Task: estimate the r2SCAN+rVV10 result for C12H16Br2N4NiO4 (P2_1/c).
Answer: net spin moment 0.05 Bohr magnetons per atom

Q: What does r2SCAN meta-GGA give for La5Al2Bi (I4/mcm)?
A: The net spin moment is 0.12 Bohr magnetons per atom.

Task: estimate the r2SCAN meta-GGA result for Ba4HgAl6O14 (I-42m).
Answer: net spin moment 0.00 Bohr magnetons per atom

Task: estimate the vdW-DF-cx result for NiRh5 (P-6m2) (remark: doubtful).
Answer: net spin moment 0.11 Bohr magnetons per atom

Task: estimate the DFT-LDA result for Ti5Rh6Al (Immm).
Answer: net spin moment 0.00 Bohr magnetons per atom

Task: estimate the SOGGA result for CrPd6Au2 (C2/m) (remark: not the ground state).
Answer: net spin moment 0.36 Bohr magnetons per atom

Task: estimate the LAK result for FeNi5As (P4/mmm).
Answer: net spin moment 0.85 Bohr magnetons per atom

Q: What does r2SCAN meta-GGA give for Ni2Cu3Au3 (P2/m)?
A: The net spin moment is 0.12 Bohr magnetons per atom.

Task: estimate the r2SCAN meta-GGA result for Nb3VO8 (Pmmm).
Answer: net spin moment 0.27 Bohr magnetons per atom

Task: estimate the r2SCAN meta-GGA result for NaMnO2 (P2/c).
Answer: net spin moment 0.00 Bohr magnetons per atom

Q: What does r2SCAN meta-GGA give for SrRuO4 (I41/a)?
A: The net spin moment is 0.00 Bohr magnetons per atom.

Q: What does r2SCAN+rVV10 give for Zn3Bi (P-3)?
A: The net spin moment is 0.00 Bohr magnetons per atom.

Task: estimate the r2SCAN+rVV10 result for CdSbO2F (P21/m).
Answer: net spin moment 0.00 Bohr magnetons per atom

Task: estimate the r2SCAN+U result for Bi2CoMnO6 (C2/c).
Answer: net spin moment 0.60 Bohr magnetons per atom

Q: What does DFT-LDA give for Fe2P2O7 (C2/m) (uniaxial strain ∥ [010]: +1%, transverse dimensions constant)?
A: The net spin moment is 0.73 Bohr magnetons per atom.

Task: estimate the r2SCAN meta-GGA result for Ca6Mg2P (Fm-3m).
Answer: net spin moment 0.07 Bohr magnetons per atom